DFT results

With HSE, we obtain for the fluorine–arsenic complex (F_i–As_Si) in zinc-blende SiGe [F-43m, cubic] (ordered alloy phase) (remark: As_Si–F_i(+2) can rearrange into a lower defect) a transition level above valence band (+2/0) of 0.03 eV and a transition level below conduction band (+2/0) of 1.06 eV.
With r2SCAN+rVV10, we obtain for Pt2Si(101) with a Li(110) overlayer (remark: this method failed its lab check) a work of separation of 2.67 J/m², a work of adhesion (at most twice the metal's surface energy) of 1.10 J/m² and a contact angle of 0 degrees.
With r2SCAN+U+rVV10, we obtain for the nickel platinum fluoride NiPt2F11 [Ibam, orthorhombic] a nearest neighbours (Pt–F) of 1.83 Å and a nearest neighbours (Ni–F) of 2.03 Å.
When Zn (P63/mmc) is measured, the plasma energy is 10 eV. With GGA-PBEsol, we obtain for face-centered cubic zinc metal a density of states within about 0.2 eV of the Fermi level of 0.317 states/eV per atom, a Drude plasma energy (mean over directions) of 11.75 eV and a resistivity times mean free path, ρλ (mean over directions) of 5.721 10⁻¹⁶ Ω m².
With r2SCAN+rVV10, we obtain for a neutral missing arsenic atom in chalcopyrite-ordered Ga2SbAs (As-rich limit) a defect formation energy of 3.43 eV.
Calculations on tin hopping between interstitial positions in gallium sesquioxide [C2/m, monoclinic] (β-phase, +4 charge state) with HSE (remark: r2SCAN's barrier changed by +0.36 eV from the smaller supercell to the larger, so it may not be converged in the cell's size; In r2SCAN a form with the displaced host atom further from the guest, or the host further rearranged, lies up to 0.5 eV below the lowest compact form) yield a migration barrier (along [0 0 1]) of 1.05 eV.
With HSE, we obtain for the fluorine–carbon complex (F_i–C_Ge) in germanium a binding energy (positive if they attract) (C_Ge(0) + F_i(+1) → C_Ge–F_i(+1)) of 0.40 eV and a binding energy (positive if they attract) (C_Ge(0) + F_i(-1) → C_Ge–F_i(-1)) of 0.14 eV.
Calculations on a silicon-for-gallium substitution in iron trigallide [P4_2/mnm, tetragonal] (Wyckoff position 8j (0.34, 0.34, 0.26), chemical potential limit giving the lowest defect formation energy) with r2SCAN with HSE06 band edges yield a formation energy with Fermi level at valence band top (charge +1) of -0.33 eV and a formation energy with Fermi level at valence band top (charge 0) of 0.54 eV.